Computed values

hexagonal Gd5Sb3 in P63/mcm
functional: r2SCAN+rVV10
d ln μ/d ln V of the magnetic moment μ: 0.10
bulk modulus B: 66.8 GPa

orthorhombic ErFeC2 in Amm2
functional: r2SCAN meta-GGA
remark: 4f moments left out
d ln μ/d ln V of the magnetic moment μ: 1.37
bulk modulus B: 153 GPa

monoclinic NH4GdP4O12 in C2/c
functional: r2SCAN meta-GGA
d ln μ/d ln V of the magnetic moment μ: 0.00
bulk modulus B: 37.0 GPa

tetragonal YMnFeP2 in I-4m2
functional: r2SCAN meta-GGA
d ln μ/d ln V of the magnetic moment μ: 1.77
bulk modulus B: 79.6 GPa

monoclinic W2Co3Pt4 in C2/m
functional: r2SCAN meta-GGA
d ln μ/d ln V of the magnetic moment μ: 1.71
bulk modulus B: 263 GPa

tetragonal Zr2TiPd in P4/mmm
functional: r2SCAN meta-GGA
d ln μ/d ln V of the magnetic moment μ: 2.34
bulk modulus B: 117 GPa

hexagonal Ta4VS8 in P63/mmc
functional: r2SCAN meta-GGA
d ln μ/d ln V of the magnetic moment μ: 1.36
bulk modulus B: 86.3 GPa

tetragonal La2CrC2 in P42/mnm
functional: r2SCAN meta-GGA
d ln μ/d ln V of the magnetic moment μ: 3.43
bulk modulus B: 96.8 GPa

Hf3Mn2Si4 in C2/m
functional: r2SCAN meta-GGA
d ln μ/d ln V of the magnetic moment μ: 2.43
bulk modulus B: 132 GPa

Ba2ZnF7 in C2/c
functional: r2SCAN meta-GGA
d ln μ/d ln V of the magnetic moment μ: 0.06
bulk modulus B: 43.6 GPa

tetragonal La2CoPtN in P4/mmm
functional: r2SCAN meta-GGA
d ln μ/d ln V of the magnetic moment μ: 1.18
bulk modulus B: 110 GPa

Nb2Fe3Ni in R-3m
functional: r2SCAN meta-GGA
d ln μ/d ln V of the magnetic moment μ: 1.49
bulk modulus B: 180 GPa

Ta2NbSe4 in C2/m
functional: r2SCAN meta-GGA
d ln μ/d ln V of the magnetic moment μ: 2.10
bulk modulus B: 92.6 GPa

monoclinic BiCrBO5 in C2/c
functional: r2SCAN+U
d ln μ/d ln V of the magnetic moment μ: 0.38
bulk modulus B: 175 GPa

MnCo3 in P-6m2
functional: r2SCAN meta-GGA
d ln μ/d ln V of the magnetic moment μ: 0.63
bulk modulus B: 167 GPa

monoclinic CaNiRuO6 in C2
functional: r2SCAN+U
d ln μ/d ln V of the magnetic moment μ: 0.08

orthorhombic Mn3Ru4Al in Pmmm
functional: r2SCAN meta-GGA
d ln μ/d ln V of the magnetic moment μ: 0.91
bulk modulus B: 211 GPa

Ba2DyCu4O8 in Cmmm
functional: r2SCAN meta-GGA
remark: 4f moments left out
d ln μ/d ln V of the magnetic moment μ: 0.19
bulk modulus B: 112 GPa

YNb2O6 in C2/m
functional: r2SCAN meta-GGA
d ln μ/d ln V of the magnetic moment μ: 0.16
bulk modulus B: 132 GPa

orthorhombic ScZrAu in Cmcm
functional: r2SCAN meta-GGA
d ln μ/d ln V of the magnetic moment μ: 3.54
bulk modulus B: 95.6 GPa

orthorhombic SrCoSn2 in Cmcm
functional: r2SCAN meta-GGA
d ln μ/d ln V of the magnetic moment μ: 2.66
bulk modulus B: 49.7 GPa

Ti5TaPt2 in P-4m2
functional: r2SCAN meta-GGA
d ln μ/d ln V of the magnetic moment μ: 1.90
bulk modulus B: 179 GPa

rhombohedral Sc2Fe3Ga in R-3m
functional: r2SCAN meta-GGA
d ln μ/d ln V of the magnetic moment μ: 0.98
bulk modulus B: 108 GPa

cubic Ti3SnO in Pm-3m
functional: r2SCAN meta-GGA
d ln μ/d ln V of the magnetic moment μ: 1.33
bulk modulus B: 142 GPa

monoclinic BaFe2S3 in Pm
functional: r2SCAN meta-GGA
d ln μ/d ln V of the magnetic moment μ: 0.20
bulk modulus B: 38.2 GPa

orthorhombic V6Rh5Pt in Immm
functional: r2SCAN meta-GGA
d ln μ/d ln V of the magnetic moment μ: 6.15
bulk modulus B: 215 GPa

orthorhombic ZnPtRh2O6 in Cmmm
functional: r2SCAN meta-GGA
d ln μ/d ln V of the magnetic moment μ: 0.91
bulk modulus B: 210 GPa

FeZnSb2 in P-3m1
functional: r2SCAN meta-GGA
d ln μ/d ln V of the magnetic moment μ: 1.12
bulk modulus B: 65.4 GPa

monoclinic Fe2Ni8Al in C2/m
functional: r2SCAN meta-GGA
d ln μ/d ln V of the magnetic moment μ: 0.76
bulk modulus B: 199 GPa

Au2MnAl in Fm-3m
functional: r2SCAN meta-GGA
d ln μ/d ln V of the magnetic moment μ: 0.40
bulk modulus B: 133 GPa

cubic NbMoMn4 in F-43m
functional: r2SCAN meta-GGA
d ln μ/d ln V of the magnetic moment μ: 1.57
bulk modulus B: 118 GPa

orthorhombic FePd6Al in Cmmm
functional: r2SCAN meta-GGA
d ln μ/d ln V of the magnetic moment μ: 0.04
bulk modulus B: 175 GPa